Calculations on tetragonal Ir5Co [P4/mmm, No. 123] with optPBE-vdW yield a conventional cell volume of 84.72 Å³ and a number of atoms in the cell of 6.
Calculations on tetragonal Fe3Pt2Pd3 [P-4m2, No. 115] with EAM (force field) yield a conventional cell volume of 107.2 Å³, a number of atoms in the cell of 8 and a volume per atom of 13.40 Å³.
Calculations on monoclinic Ni4CuAgAl6 [C2/m, No. 12] with GGA-PBEsol yield a conventional cell volume of 301.8 Å³ and a number of formula units Z of 2.
Calculations on GaAlSe3 [C2/m] with GGA-PBE yield a conventional cell volume of 461.8 Å³, a number of formula units Z of 4 and a volume per atom of 23.09 Å³.
Calculations on monoclinic Rb2CuAgZn2S4 [C2/m, No. 12] with GGA-PBEsol yield a conventional cell volume of 466.6 Å³ and a number of atoms in the cell of 20.
Calculations on zinc-blende aluminum monophosphide [F-43m, No. 216] with GFN1-xTB (tight binding) yield a conventional cell volume (Z = 4) of 172.0 Å³.
With PET-MAD-S 1.6 (machine-learned potential), we obtain for orthorhombic PtAg2H2 [Immm, No. 71] a conventional cell volume (10 atoms) of 119.0 Å³.
Calculations on Sc2O3 [C2/m] with MACE-MPA-0 (machine-learned potential) yield a conventional cell volume (Z = 4) of 247.3 Å³.
With r2SCAN+rVV10, we obtain for monoclinic KLaP2Se6 [P21/c, No. 14] a conventional cell volume of 1081 Å³ and a number of formula units Z of 4.
Calculations on rhombohedral La3MgPd8 [R3m, No. 160] with r²SCAN yield a conventional cell volume (hexagonal axes) of 696.6 Å³ and a number of atoms in the cell of 36.
Calculations on cubic TaMo [Fd-3m, No. 227] with PET-OMat-S (machine-learned potential) yield a conventional cell volume (Z = 8) of 270.0 Å³.
With GGA-PBE, we obtain for tetragonal Ta5Co3 [I4/mcm, No. 140] a conventional cell volume of 490.9 Å³ and a number of formula units Z of 4.
With r2SCAN+rVV10, we obtain for LaNiGe [I41md] a conventional cell volume of 250.5 Å³ and a number of atoms in the cell of 12.
Calculations on Hf2PtAl3 [Cmmm] with PET-OMat-S (machine-learned potential) yield a conventional cell volume (12 atoms) of 208.6 Å³ and a volume per atom of 17.38 Å³.
Calculations on tetragonal LaPdGa3 [I-4m2, No. 119] with DFT-LDA yield a conventional cell volume (10 atoms) of 187.1 Å³.
With r2SCAN+rVV10, we obtain for Ba8AuSb5 [I-4] a conventional cell volume of 1126 Å³ and a number of atoms in the cell of 28.
Calculations on CoAuS2 [P63/mmc] with r²SCAN yield a conventional cell volume of 134.8 Å³, a number of atoms in the cell of 8 and a volume per atom of 16.85 Å³.
With EAM (force field), we obtain for L12 Cu3Al a conventional cell volume of 53.04 Å³ and a number of formula units Z of 1.
With GGA-PBEsol, we obtain for trigonal KAgZrF6 [P312, No. 149] a conventional cell volume (Z = 1) of 167.5 Å³.
Calculations on cubic silicon tetrahydride [I-43m, No. 217] with DFT-LDA yield a conventional cell volume (10 atoms) of 106.0 Å³.
With GGA-PBE, we obtain for trigonal TaV2CN2 [P3m1, No. 156] a conventional cell volume (6 atoms) of 58.11 Å³.
Calculations on cubic KW4O12 [Im-3m, No. 229] with r²SCAN yield a conventional cell volume (34 atoms) of 448.8 Å³.
With GGA-PBEsol, we obtain for rhombohedral HgIn [R-3m, No. 166] a conventional cell volume (hexagonal axes, Z = 3) of 147.6 Å³.
Calculations on tetragonal Si6MoWCo4 [I4/mmm, No. 139] with HSE yield a conventional cell volume (24 atoms) of 275.9 Å³.
Calculations on monoclinic Na2HfCl2Br4 [C2/m, No. 12] with PET-OMAD-S (machine-learned potential) yield a conventional cell volume (Z = 2) of 534.1 Å³.
With GGA-PBEsol, we obtain for monoclinic ordered PtSi0.5Ge1.5 [Cm, No. 8] a conventional cell volume (12 atoms) of 233.7 Å³ and a volume per atom of 19.48 Å³.
Calculations on cubic HgAg3 [Pm-3m, No. 221] with GGA-PBE yield a conventional cell volume of 75.75 Å³ and a number of formula units Z of 1.
With HSE, we obtain for ilmenite-type ZnSnO3 [R-3] a conventional cell volume (hexagonal axes, 30 atoms) of 342.6 Å³ and a volume per atom of 11.42 Å³.
Calculations on Ce6NbO12 [R-3] with r²SCAN yield a conventional cell volume (hexagonal axes) of 865.8 Å³ and a number of formula units Z of 3.
With r²SCAN, we obtain for ThCr2Si2-type BaPd2As2 a conventional cell volume of 212.8 Å³, a number of formula units Z of 2 and a volume per atom of 21.28 Å³.
With r2SCAN+rVV10, we obtain for tetragonal La5AlS4 [I4/m, No. 87] a conventional cell volume (Z = 2) of 534.4 Å³ and a volume per atom of 26.72 Å³.
With r2SCAN+D3(BJ), we obtain for alpha-platinic oxide [P-3m1, No. 164] a conventional cell volume of 34.48 Å³ and a number of atoms in the cell of 3.